{"compound": "LaScIr", "space_group": "Pnma", "method": "r2SCAN", "Re(ε) at 633 nm": 1.5, "imaginary permittivity ε″ at 633 nm": 15}
{"compound": "MgVCo2", "space_group": "P4/mmm", "method": "r2SCAN", "Re(ε) at 633 nm": 6.6, "imaginary permittivity ε″ at 633 nm": 34}
{"compound": "SrPtZn11", "space_group": "C2/m", "method": "r2SCAN", "Re(ε) at 633 nm": -14, "imaginary permittivity ε″ at 633 nm": 20}
{"compound": "TaAl5", "space_group": "P6322", "method": "r2SCAN", "Re(ε) at 633 nm": 6.6, "imaginary permittivity ε″ at 633 nm": 28}
{"compound": "Hf2ZrZn", "space_group": "P4mm", "method": "r2SCAN", "Re(ε) at 633 nm": -3.1, "imaginary permittivity ε″ at 633 nm": 26}
{"compound": "BaIrGe2", "space_group": "Cmcm", "method": "r2SCAN", "Re(ε) at 633 nm": -2.0, "imaginary permittivity ε″ at 633 nm": 14}
{"compound": "Cu2ZrGa", "space_group": "Fm-3m", "method": "r2SCAN", "Re(ε) at 633 nm": 5.8, "imaginary permittivity ε″ at 633 nm": 18}
{"compound": "La6AgAl", "space_group": "I4/mmm", "method": "r2SCAN", "Re(ε) at 633 nm": -14, "imaginary permittivity ε″ at 633 nm": 26}
{"compound": "Ca3LaPt4", "space_group": "P4/mmm", "method": "r2SCAN", "Re(ε) at 633 nm": -10, "imaginary permittivity ε″ at 633 nm": 19}
{"compound": "Ti8In4CN3", "space_group": "P-3m1", "method": "r2SCAN", "Re(ε) at 633 nm": 3.9, "imaginary permittivity ε″ at 633 nm": 22}
{"compound": "YNi2In2", "space_group": "P4/nmm", "method": "r2SCAN", "Re(ε) at 633 nm": -6.7, "imaginary permittivity ε″ at 633 nm": 11}
{"compound": "MgHf3Zr4N8", "space_group": "R-3m", "method": "r2SCAN", "Re(ε) at 633 nm": -11, "imaginary permittivity ε″ at 633 nm": 2.8}
{"compound": "YCoSi", "space_group": "P4/nmm", "method": "r2SCAN", "Re(ε) at 633 nm": 2.1, "imaginary permittivity ε″ at 633 nm": 15}
{"compound": "CoNiRh2", "space_group": "P4/mmm", "method": "r2SCAN", "Re(ε) at 633 nm": -15, "imaginary permittivity ε″ at 633 nm": 32}
{"compound": "Rh4IrGa5", "space_group": "P4/mmm", "method": "r2SCAN", "Re(ε) at 633 nm": 5.5, "imaginary permittivity ε″ at 633 nm": 15}
{"compound": "TaV2Sn", "space_group": "P4/mmm", "method": "r2SCAN", "Re(ε) at 633 nm": 7.2, "imaginary permittivity ε″ at 633 nm": 32}
{"compound": "MgPdAgAl", "space_group": "F-43m", "method": "r2SCAN", "Re(ε) at 633 nm": -8.3, "imaginary permittivity ε″ at 633 nm": 2.1}
{"compound": "V2MoRu", "space_group": "P4/mmm", "method": "r2SCAN", "Re(ε) at 633 nm": -2.7, "imaginary permittivity ε″ at 633 nm": 36}
{"compound": "MoFe4Rh", "space_group": "F-43m", "method": "r2SCAN", "Re(ε) at 633 nm": -2.6, "imaginary permittivity ε″ at 633 nm": 38}
{"compound": "VCuSi2", "space_group": "P4/nmm", "method": "r2SCAN", "Re(ε) at 633 nm": 13, "imaginary permittivity ε″ at 633 nm": 28}
{"compound": "Zr5NbZn4", "space_group": "P4/mmm", "method": "r2SCAN", "Re(ε) at 633 nm": 4.3, "imaginary permittivity ε″ at 633 nm": 22}
{"compound": "Sr3Ni4Ge4", "space_group": "I-43m", "method": "r2SCAN", "Re(ε) at 633 nm": -4.6, "imaginary permittivity ε″ at 633 nm": 17}
{"compound": "CaScSb", "space_group": "I4/mmm", "method": "r2SCAN+rVV10", "Re(ε) at 633 nm": 7.9, "imaginary permittivity ε″ at 633 nm": 3.9}
{"compound": "ScVSn", "space_group": "P4/nmm", "method": "r2SCAN", "Re(ε) at 633 nm": 0.57, "imaginary permittivity ε″ at 633 nm": 20}